Q: What does r2SCAN give for Sr19Cu19O41 (space group Cmmm)?
A: The magnetization is 0.006 T and the spin polarisation at the Fermi level is -29 %.

Q: What does r²SCAN+U give for AgNi2F6 (space group P-1)?
A: The magnetization is 0.38 T.

Q: What does r2SCAN give for ScTi2Zn9 (space group R-3m)?
A: The magnetization is 0.19 T and the spin polarisation at the Fermi level is 0.0 %.

Q: What does r2SCAN give for Sr4Ag3Ge (space group Pmm2)?
A: The magnetization is 0.014 T and the spin polarisation at the Fermi level is -12 %.